When hexagonal WC(10-10)/rock-salt NaI(100) is calculated with r²SCAN+rVV10, the minimum atom–atom distance between film and substrate is 3.24 Å and the interface dipole Δ is 0.36 eV.

When trigonal Ta2C(01-11)/hexagonal K3As(10-10), lattice match 2 is calculated with r²SCAN+rVV10, the minimum atom–atom distance between film and substrate is 2.66 Å and the interface dipole Δ is 3.02 eV.

We ran r²SCAN+rVV10 on hexagonal NbSe2(0001)/fluorite CaF2(111) and found that its minimum atom–atom distance between film and substrate is 2.99 Å and its interface dipole Δ is 0.20 eV.

When cubic RhSi(100)/cubic YN(100) is calculated with r²SCAN+rVV10, the minimum atom–atom distance between film and substrate is 1.89 Å and the interface dipole Δ is 1.93 eV.

When cubic TmAu(111)/trigonal BaMg2Sb2(0001), lattice match 2 is calculated with r²SCAN+rVV10, the minimum atom–atom distance between film and substrate is 3.01 Å and the interface dipole Δ is 0.181 eV.

When NiAs-type RhTe(10-10)/rhombohedral NaInSe2(10-14) is calculated with r²SCAN+rVV10, the minimum atom–atom distance between film and substrate is 3.24 Å and the interface dipole Δ is 0.14 eV.

When fcc Au(100)/orthorhombic TlF3(010) is calculated with r²SCAN+rVV10, the minimum atom–atom distance between film and substrate is 2.34 Å and the interface dipole Δ is -2.14 eV.

When P6/mmm YSi2(10-10) on P-4m2 AlGaAs2(112) [zincblende (110)], fit 4 is calculated with r²SCAN+rVV10, the minimum atom–atom distance between film and substrate is 2.32 Å and the interface dipole Δ is -0.198 eV.

When fcc Cu(111)/monazite NdPO4(010), lattice match 2 is calculated with r²SCAN+rVV10, the minimum atom–atom distance between film and substrate is 2.09 Å and the interface dipole Δ is 0.650 eV.

We ran r²SCAN+rVV10 on hexagonal LaGa2(0001)/cubic AlP(110) and found that its minimum atom–atom distance between film and substrate is 2.73 Å and its interface dipole Δ is -1.92 eV.

We ran r²SCAN+rVV10 on C49 ZrSi2(010)/tetragonal Cu2ZnGeS4(001) and found that its minimum atom–atom distance between film and substrate is 2.30 Å and its interface dipole Δ is -0.134 eV.

We ran r²SCAN+rVV10 on C2/m BiSe2(100) on F-43m InP(110) and found that its minimum atom–atom distance between film and substrate is 2.61 Å.

We ran r²SCAN+rVV10 on cubic MgAl2O4(100)/rhombohedral CuGaO2(01-12) and found that its minimum atom–atom distance between film and substrate is 1.77 Å and its interface dipole Δ is 0.487 eV.

When cubic MgAg(110)/half-Heusler VFeSb(110) is calculated with r²SCAN+rVV10, the minimum atom–atom distance between film and substrate is 2.67 Å and the interface dipole Δ is -0.0201 eV.

We ran r²SCAN+rVV10 on hexagonal Ru(10-11)/orthorhombic ScAlN2(110) [wurtzite (10-10)] and found that its minimum atom–atom distance between film and substrate is 2.01 Å and its interface dipole Δ is 1.88 eV.

We ran r²SCAN+rVV10 on B2 ErMg(111)/orthorhombic OsAs2(010) and found that its minimum atom–atom distance between film and substrate is 2.62 Å and its interface dipole Δ is -2.03 eV.